When F(O) in C18H15CrNO3 [#2] (site 2i at 0.41 0.1 0.03) is calculated with r²SCAN+rVV10 with HSE06 band edges, the unpaired electron count at charge +1 is 0.00, the unpaired electron count at charge 0 is 1 and the unpaired electron count at charge -1 is 0.00.
When Al vacancy in Al2Se3 [Cc] (site 4a at 0.16 0.4 0.49) is calculated with r²SCAN with HSE06 band edges (remark: further charges may be stable), the unpaired electron count at charge +2 is 1, the unpaired electron count at charge +1 is 0.00, the unpaired electron count at charge -1 is 0.00 and the unpaired electron count at charge -3 is 0.00.
When Bi(Ca) in Bi6CaO20V4 [#2] is calculated with r²SCAN with HSE06 band edges (remark: further charges may be stable), the unpaired electron count at charge +1 is 0.00 and the unpaired electron count at charge 0 is 1.
We ran r²SCAN+rVV10 with HSE06 band edges on Va(Cs) in Cs3DyS6Tb2 [#12] (site 4g at 0 0.33 0) (remark: further charges may be stable) and found that its unpaired electron count at charge 0 is 1 and its unpaired electron count at charge -1 is 0.00.
When Be(Ti) in anatase (titanium dioxide) is calculated with r²SCAN with HSE06 band edges (remark: further charges may be stable), the unpaired electron count at charge +3 is 1, the unpaired electron count at charge +2 is 0.00, the unpaired electron count at charge +1 is 1 and the unpaired electron count at charge -2 is 0.00.
When N(i) in Al7BN8 [#8] is calculated with r²SCAN with HSE06 band edges (remark: further charges may be stable), the unpaired electron count at charge +3 is 0.00, the unpaired electron count at charge +2 is 1, the unpaired electron count at charge 0 is 1, the unpaired electron count at charge -1 is 0.00 and the unpaired electron count at charge -3 is 0.00.
When Ta(Zn) in zinc telluride [#216] is calculated with r²SCAN+rVV10 with HSE06 band edges, the unpaired electron count at charge +2 is 1, the unpaired electron count at charge +1 is 2 and the unpaired electron count at charge 0 is 3.
When Li(Be) in BeCdS2 [#33] is calculated with r²SCAN with HSE06 band edges, the unpaired electron count at charge +1 is 0.00, the unpaired electron count at charge 0 is 1 and the unpaired electron count at charge -1 is 0.00.
When Va(P) in AlGa7P8 [#216] (site 16e at 0.88 0.88 0.88) is calculated with r²SCAN with HSE06 band edges (remark: further charges may be stable), the unpaired electron count at charge +3 is 0.00, the unpaired electron count at charge +1 is 0.00, the unpaired electron count at charge 0 is 1, the unpaired electron count at charge -1 is 0.00 and the unpaired electron count at charge -3 is 0.00.
When Sb(W) in O11P2W2 [#62] (site 4c at 0.2 0.25 0.6) is calculated with r²SCAN with HSE06 band edges, the unpaired electron count at charge +1 is 0.00, the unpaired electron count at charge 0 is 1 and the unpaired electron count at charge -1 is 0.00.
When Va(S) in AlGeS3Tl [#11] (site 2e at 0.64 0.25 0.4) is calculated with r²SCAN with HSE06 band edges (remark: further charges may be stable), the unpaired electron count at charge +1 is 1 and the unpaired electron count at charge 0 is 0.00.
We ran r²SCAN with HSE06 band edges on La on Ca's site in CaF2 [Pnma] (remark: further charges may be stable) and found that its unpaired electron count at charge +1 is 0.00 and its unpaired electron count at charge 0 is 1.